Computed values

formula  space group  functional  volume of the unit cell (12 atoms) [Å³]
monoclinic Ag1 Cs1 S2 Se1 Zr1  P2₁/m, No. 11  r2SCAN+rVV10  316.9